First-principles data

compound	system	functional	DOS near E_F (about ±0.2 eV) [states/eV per atom]	spin polarization ratio near the Fermi energy [%]	largest local spin magnetic moment μ_spin [μ_B]
Al₂Co₃Mg	film with its surfaces parallel to the (110) planes, about 8 Å thick	PBEsol	1.135	-61.10	0.863